{"formula": "Li4PdCd", "sg": "Cmcm", "xc": "DFT (r2SCAN)", "energy above the ground-state hull [meV/atom]": 6, "cohesive energy Ec [eV atom⁻¹]": 2.19, "D(EF) [per eV per atom]": 0.34, "γ_band [mJ/(mol K²)]": 4.80, "mass per unit volume [g/cm^3]": 4.33}
{"formula": "BaRuAuP", "sg": "P4/nmm", "xc": "DFT (r2SCAN)", "energy above the ground-state hull [meV/atom]": 83, "cohesive energy Ec [eV atom⁻¹]": 4.69, "D(EF) [per eV per atom]": 0.36, "γ_band [mJ/(mol K²)]": 3.36, "mass per unit volume [g/cm^3]": 8.45, "DFT+SOC formation energy [eV atom⁻¹]": -0.895}
{"formula": "Cu₂As₂Se₅", "sg": "C2/m", "xc": "r2SCAN+rVV10", "energy above the ground-state hull [meV/atom]": 72, "cohesive energy Ec [eV atom⁻¹]": 3.19, "D(EF) [per eV per atom]": 0.34, "γ_band [mJ/(mol K²)]": 7.29, "mass per unit volume [g/cm^3]": 5.38}
{"formula": "Sr2Zn2Ga", "sg": "C2/m", "xc": "DFT (r2SCAN)", "energy above the ground-state hull [meV/atom]": 21, "cohesive energy Ec [eV atom⁻¹]": 2.20, "D(EF) [per eV per atom]": 0.55, "γ_band [mJ/(mol K²)]": 6.50, "mass per unit volume [g/cm^3]": 4.70}
{"formula": "Nb₂RuIr₅", "sg": "Pbam", "xc": "DFT (r2SCAN)", "energy above the ground-state hull [meV/atom]": 0.0, "cohesive energy Ec [eV atom⁻¹]": 7.46, "D(EF) [per eV per atom]": 0.48, "γ_band [mJ/(mol K²)]": 8.96, "mass per unit volume [g/cm^3]": 17.55, "DFT+SOC formation energy [eV atom⁻¹]": -0.613}
{"formula": "YbAuZn", "sg": "Pnma", "xc": "DFT (r2SCAN)", "energy above the ground-state hull [meV/atom]": 0.0, "cohesive energy Ec [eV atom⁻¹]": 3.03, "D(EF) [per eV per atom]": 0.77, "γ_band [mJ/(mol K²)]": 5.49, "mass per unit volume [g/cm^3]": 11.84, "DFT+SOC formation energy [eV atom⁻¹]": -0.759}
{"formula": "SrRhCu₃", "sg": "Cmcm", "xc": "DFT (r2SCAN)", "energy above the ground-state hull [meV/atom]": 138, "cohesive energy Ec [eV atom⁻¹]": 3.80, "D(EF) [per eV per atom]": 0.45, "γ_band [mJ/(mol K²)]": 5.25, "mass per unit volume [g/cm^3]": 7.43}
{"formula": "Ca₂Y₂Rh₃", "sg": "R3̄m", "xc": "DFT (r2SCAN)", "energy above the ground-state hull [meV/atom]": 54, "cohesive energy Ec [eV atom⁻¹]": 4.70, "D(EF) [per eV per atom]": 0.44, "γ_band [mJ/(mol K²)]": 7.35, "mass per unit volume [g/cm^3]": 5.87}